Calculated properties

With DFT (r2SCAN), we obtain for ordered Sc2Hf0.5Zr0.5 in C2/c a shear modulus μ of 37.4 GPa, a Young's modulus E of 94.7 GPa, a Poisson coefficient of 0.27, a mass density of 5.15 g cm⁻³, a bulk modulus (K) of 67.3 GPa and an elastic anisotropy index Aᵁ of 0.23. Calculations on Ga2Ru4MnMg in P4/mmm with DFT (r2SCAN) yield a shear modulus μ of 104 GPa, a Young's modulus E of 264 GPa, a Poisson coefficient of 0.27, a mass density of 9.48 g cm⁻³, a bulk modulus (K) of 195 GPa and an elastic anisotropy index Aᵁ of 0.65.